| compound | space group | functional | result |
|---|---|---|---|
| rhombohedral Ru3La2Si | R-3m | r2SCAN | energy above hull 76 meV/atom; cohesive energy 5.68 eV/atom; states at Fermi level 0.67 per eV per atom; unenhanced Sommerfeld coefficient 9.42 mJ/(mol K²); density 9.14 g/cm³ |
| monoclinic TiScTe4 | P2/m | r2SCAN+rVV10 | energy above hull 53 meV/atom; cohesive energy 4.15 eV/atom; states at Fermi level 0.33 per eV per atom; unenhanced Sommerfeld coefficient 4.68 mJ/(mol K²); density 5.81 g/cm³; formation energy with spin-orbit coupling -0.968 eV/atom |
| NdMn2Si2 | I4/mmm | r2SCAN | energy above hull 0.0 meV/atom; states at Fermi level 0.63 per eV per atom; unenhanced Sommerfeld coefficient 7.45 mJ/(mol K²); density 5.80 g/cm³; net moment without 4f moments 0.00 μB per formula unit |
| tetragonal Ga2AgRh4Fe | P4/mmm | r2SCAN | energy above hull 65 meV/atom; cohesive energy 4.76 eV/atom; states at Fermi level 0.34 per eV per atom; unenhanced Sommerfeld coefficient 6.48 mJ/(mol K²); density 10.62 g/cm³ |